First-principles data

crystal & space group & method & result & expt. \\
\hline
CaB₂C₂ & Cmce & the RPA on formation and cohesion (on r2SCAN's orbitals) & cohesive energy by the RPA 5.77 eV per atom; formation energy by the RPA -0.38 eV per atom & - \\
CoSeS & P2₁3 & the RPA on formation and cohesion (on r2SCAN's orbitals) & cohesive energy by the RPA 3.46 eV per atom & - \\
Y₂Ir₆B & Fm3̄m & the RPA on formation and cohesion (on r2SCAN's orbitals) & cohesive energy by the RPA 7.10 eV per atom; formation energy by the RPA -0.697 eV per atom & - \\
cyclodecasulfur (elemental sulfur) & C2/c & the RPA on formation and cohesion (on r2SCAN's orbitals) & cohesive energy by the RPA 2.69 eV per atom; formation energy by the RPA 0.05 eV per atom & S (Fddd): cohesive energy 2.85 eV per atom (0 K); S (monoclinic, P21/c): formation enthalpy 0.3 kJ/mol (298 K, calorimetry) \\
HfB2O5 & P21/c & the RPA on formation and cohesion (on r2SCAN's orbitals) & cohesive energy by the RPA 6.78 eV per atom; formation energy by the RPA -3.06 eV per atom & - \\
Na3BeAlSi2O8 & P21212 & the RPA on formation and cohesion (on r2SCAN's orbitals) & cohesive energy by the RPA 5.43 eV per atom; formation energy by the RPA -2.90 eV per atom & - \\
wurtz-kesterite CZSiS & - & the RPA on formation and cohesion (on r2SCAN's orbitals) & cohesive energy by the RPA 3.60 eV per atom; formation energy by the RPA -0.719 eV per atom & - \\
Ti₂NiB₃ & Pmmm & the RPA on formation and cohesion (on r2SCAN's orbitals) & cohesive energy by the RPA 5.90 eV per atom & - \\